{"formula": "Sc₈Ni₂Ir", "sg": "C2/m, no. 12", "xc": "r2SCAN meta-GGA", "mean Bader charge (Sc) [e]": 1.26, "mean Bader charge (Ni) [e]": -3.10, "mean Bader charge (Ir) [e]": -3.91}